DFT results

rVV10 gives Hf2SSe2Te (space group P3m1) (-0.75% uniaxial strain along [11-20]) a volume of 26.2 Å3/atom.

r2SCAN with spin–orbit coupling predicts that holes in HgCdSe$_{2}$ (space group P3m1, trigonal) (remark: The undoped crystal's own electrons and holes change the coefficient by 10 μV/K or more up to 10¹⁹ per cm³ at 300 K, up to 10¹⁹ at 600 K and up to 10²⁰ at 900 K, and the second set's often at heavier doping and lower temperature too. Those values, of which some even have their sign reversed, hang on the gap, and on giving electrons and holes the same relaxation time. r2SCAN usually makes a gap too narrow. HSE06 gives these bands a gap of 0.47 eV) has a Seebeck coefficient at 900 K and a carrier concentration of 1e+18 cm⁻³ of -87 uV/K, a Seebeck coefficient at 900 K and a carrier concentration of 1e+19 cm⁻³ of -26 uV/K, a Seebeck coefficient at 900 K and a carrier concentration of 1e+20 cm⁻³ of 233 uV/K and a Seebeck coefficient at 900 K and a carrier concentration of 1e+21 cm⁻³ of 126 uV/K.